Simulation summary

According to DFT-r2SCAN, the ScS(10$\bar{1}$0) surface [No. 194] (terminated by S (out of Sc$_2$S) over 2 Sc (out of Sc$_2$S) and 2 S) has a specific surface energy of 0.9 J m-2.
At the r2SCAN shifted to the HSE06 gap level, PuGeF$_7$ [No. 4] shows a direct absorption edge (α = 1 μm⁻¹) of 3.68 eV, a theoretical absorption onset relative to the band gap of 0.01 eV, a direct absorption edge (α = 10 μm⁻¹) of 7.00 eV, an α at 589 nm (direct transitions only) of 0.00 per μm and an ideal solar cell efficiency for a 0.5 μm thick absorber with direct absorption only of 0.4 %.
At the DFT-r2SCAN level, Sc$_2$PdAl$_3$ [No. 166] shows an ω$_p$ of 4.40 eV, a root-mean-square Fermi velocity of 4.56 ×10⁵ m/s, a resistivity–mean free path product (ρλ) of 12.4 ×10⁻¹⁶ Ω m², a plasma frequency along the direction where it is lowest of 4.29 eV, a largest principal plasma frequency of 4.62 eV and a ρ × λ (best axis) of 10.9 ×10⁻¹⁶ Ω m².
According to DFT-HSE06, Cu$_{\mathrm{Be}}$ in zincblende BeS [No. 216] (remark: further charges may be stable) has an acceptor level (0/-) above E$_v$ of 1.51 eV and an acceptor level (0/-) below E$_c$ of 2.58 eV.
At the r2SCAN+U level, CuMg$_5$O$_6$ [No. 5] shows a mean atomic volume of 9 Å^3/atom.
According to DFT-r2SCAN, BiAlO3 [P21/c] has a m$_e$* (13° from [100]) of 0.73 m0, an electron effective mass at 13° from the normal to the ab plane of 1.0 m0 and an electron effective mass along b of 1.1 m0.
At the DFT-r2SCAN level, Y2IrGa [P4/mmm] shows a heat of formation of -0.7 eV per atom.
According to DFT-HSE06, ordered Ge$_{0.75}$Sn$_{0.25}$ [No. 225] has a theoretical bandgap energy of 0.0 eV.
According to DFT-HSE06, the As$_{\mathrm{Ge}}$–V$_{\mathrm{Ge}}$ complex in argutite (GeO$_2$) (remark: As_Ge–v_Ge can rearrange into a lower defect; v_Ge(-4) may not be converged; v_Ge can rearrange into a lower defect) has an E$_{bind}$ (As$_{\mathrm{Ge}}^{•}$ + V$_{\mathrm{Ge}}$′′′′ ⇌ (As$_{\mathrm{Ge}}$–V$_{\mathrm{Ge}}$)′′′, energy released on pairing) of 1.88 eV.
At the r2SCAN+U level, NiCo$_2$SiO$_4$ [No. 8] (at 300 K) shows a frequency ω at which the normalized cumulative κ$_L$ of 100 nm grains reaches 50% of 78 cm-1 and a frequency ω at which the normalized cumulative κ$_L$ of 100 nm grains reaches 90% of 167 cm-1.
At the DFT-r2SCAN level, Ra$_2$SrWO$_6$ [No. 12] shows a heat of formation of -2.9 eV per atom.
At the DFT-HSE06 level, Cs$_2$WI$_6$ [No. 225] shows a theoretical direct band gap of 1.16 eV.
According to r2SCAN+U + SOC, negative charge carriers (e⁻) in Ca$_3$CoScO$_6$ [No. 167] (remark: The electrons are so heavy that they may hop rather than move in bands, which the calculation assumes) has an absolute Seebeck coefficient S(T = 600 K) at doping level N = 1e+18 cm⁻³ of -880 μV/K, an absolute Seebeck coefficient S(T = 600 K) at doping level N = 1e+19 cm⁻³ of -681 μV/K, an absolute Seebeck coefficient S(T = 600 K) at doping level N = 1e+20 cm⁻³ of -482 μV/K and an absolute Seebeck coefficient S(T = 600 K) at doping level N = 1e+21 cm⁻³ of -283 μV/K.
At the DFT-PBEsol level, CsRbLi$_4$Cl$_6$ [No. 12] shows a lowest optical phonon frequency at Γ (imaginary shown as negative) of 36.95 cm-1, a relative permittivity ε$_r$ (electronic contribution, averaged over directions) of 2.769 and a static refractive index n(0) averaged over directions of 1.664.
According to DFT-r2SCAN, Hf2NiGa3 [R-3m] has a compression modulus of 145 GPa.
According to DFT-HSE06, C8H14O4 [P21/c] has a theoretical bandgap energy of 5.0 eV.